Simulation summary

At the r2SCAN meta-GGA level, platinum gold boride (Pt$_{3}$AuB) [R$\bar{3}$m, #166] shows a calculated electronic band gap E$_{g}$ with SOC included of 0.00 eV.
According to r2SCAN meta-GGA, the La-Ni-Sn compound La$_{6}$NiSn$_{2}$ [Fm$\bar{3}$m, #225] has a calculated electronic band gap E$_{g}$ with SOC included of 0.00 eV.
According to r2SCAN meta-GGA, Ni4Au2Si7 [C2/m] has a calculated electronic band gap E$_{g}$ with SOC included of 0.00 eV.
According to HSE06 hybrid DFT, ordered Si$_{0.5}$Ge$_{0.5}$ [F$\bar{4}$3m, #216] has a calculated band-gap energy with spin-orbit effects included of 1.03 eV. When Si0.5Ge0.5 (alloy, amorphous) is measured, the optical gap is 1.43 eV (film, hydrogenated a-Si,Ge:H, about 50 at.% Ge, magnetron sputtered, Tauc plot).
According to r2SCAN+rVV10, yttrium platinum gold selenide (Y$_{4}$PtAuSe$_{2}$) [P2/m, #10] has a calculated electronic band gap E$_{g}$ with SOC included of 0.00 eV.
At the r2SCAN meta-GGA level, the Ta-Ru-Ga compound TaRu$_{6}$Ga$_{5}$ [Cmmm, #65] shows a calculated electronic band gap E$_{g}$ with SOC included of 0.00 eV.
According to r2SCAN meta-GGA, Ti2PdAu2 [C2/m] has a calculated electronic band gap E$_{g}$ with SOC included of 0.00 eV.
According to HSE06 hybrid DFT, a random mixed crystal of ZnSiAs$_{0.219}$P$_{1.781}$ [I$\bar{4}$2d, #122] has a calculated electronic band gap E$_{g}$ with SOC included of 1.91 eV and a calculated band-gap bowing of 0.42 eV.
At the r2SCAN meta-GGA level, NiMn2Te4 [Fd-3m] shows a calculated electronic band gap E$_{g}$ with SOC included of 0.00 eV.
According to r2SCAN meta-GGA, the Hf-Ir-In compound Hf$_{4}$Ir$_{2}$In$_{5}$ [P2/m, #10] has a calculated electronic band gap E$_{g}$ with SOC included of 0.00 eV.
At the r2SCAN meta-GGA level, Sc$_{6}$SiAs$_{2}$Te$_{3}$ [C2/m, #12] shows a calculated electronic band gap E$_{g}$ with SOC included of 0.00 eV.
At the r2SCAN meta-GGA level, the Eu-In-Sn compound EuIn$_{2}$Sn [P4/mmm, #123] shows a calculated electronic band gap E$_{g}$ with SOC included of 0.00 eV.
At the r2SCAN meta-GGA level, the Co-Pt-Sn compound CoPtSn$_{4}$ [P4/mmm, #123] shows a calculated electronic band gap E$_{g}$ with SOC included of 0.00 eV.
According to HSE06 hybrid DFT, gold bismuth antimonide (Au$_{4}$Bi$_{3}$Sb) [Pm$\bar{3}$m, #221] has a calculated electronic band gap E$_{g}$ with SOC included of 0.00 eV.
According to r2SCAN+rVV10, Ag$_{2}$SbSeS$_{2}$ [Cmc2$_{1}$, #36] has a calculated electronic band gap E$_{g}$ with SOC included of 0.00 eV.
At the r2SCAN+rVV10 level, zirconium titanium telluride (Zr$_{4}$TiTe$_{8}$) [R$\bar{3}$m, #166] shows a calculated electronic band gap E$_{g}$ with SOC included of 0.00 eV.
At the r2SCAN meta-GGA level, MgTaRhIr [F-43m] shows a calculated electronic band gap E$_{g}$ with SOC included of 0.00 eV.
At the r2SCAN meta-GGA level, double perovskite Eu$_{2}$MgIrO$_{6}$ shows a calculated electronic band gap E$_{g}$ with SOC included of 0.00 eV.
At the r2SCAN meta-GGA level, the Ba-Ag-In-Sn compound BaAgInSn$_{2}$ [I$\bar{4}$m2, #119] shows a calculated electronic band gap E$_{g}$ with SOC included of 0.00 eV.
According to r2SCAN meta-GGA, the Y-Ru-Ir compound Y$_{4}$RuIr$_{3}$ [P4/mmm, #123] has a calculated electronic band gap E$_{g}$ with SOC included of 0.00 eV.
According to r2SCAN meta-GGA, EuTl2Sn [Cmcm] has a calculated electronic band gap E$_{g}$ with SOC included of 0.00 eV.
At the HSE06 hybrid DFT level, TaBTe [R$\bar{3}$m, #166] shows a calculated electronic band gap E$_{g}$ with SOC included of 0.00 eV.
At the HSE06 hybrid DFT level, rhodium telluride (Rh$_{2}$Te$_{3}$) [R$\bar{3}$c, #167] shows a calculated electronic band gap E$_{g}$ with SOC included of 0.00 eV.
At the r2SCAN meta-GGA level, the Pt-Ag-In compound Pt$_{2}$AgIn [P4/mmm, #123] shows a calculated electronic band gap E$_{g}$ with SOC included of 0.00 eV.
According to r2SCAN meta-GGA, TaMoCo [Ima2] has a calculated electronic band gap E$_{g}$ with SOC included of 0.00 eV.
At the r2SCAN+rVV10 level, romarchite (tin monoxide) shows a calculated electronic band gap E$_{g}$ with SOC included of 0.00 eV. Experimentally, it has a band gap of 0.7 eV (indirect, optical absorption).
According to HSE06 hybrid DFT, mercury manganese chloride (HgMn$_{5}$Cl$_{12}$) [C2/m, #12] has a calculated electronic band gap E$_{g}$ with SOC included of 3.71 eV.
At the r2SCAN meta-GGA level, yttrium osmium silicide (Y$_{3}$Os$_{4}$Si$_{12}$) [Cmce, #64] shows a calculated electronic band gap E$_{g}$ with SOC included of 0.00 eV.
At the HSE06 hybrid DFT level, Sn5Se4S [C2/m] shows a calculated electronic band gap E$_{g}$ with SOC included of 0.18 eV.